DFT results

melt-quenched amorphous Ge31Sb30Se25Te14 by r²SCAN with HSE06's shift (remark: a learned potential made the glass; this method failed a lab check: Tauc gap, between like materials) -> calculated E_Tauc 0.286 eV
melt-quenched amorphous Nb0.61Ge0.25Ga0.14O2.235 by r²SCAN with HSE06's shift (remark: a learned potential made the glass) -> calculated E_Tauc 4.296 eV, refractive index (633 nm) 1.988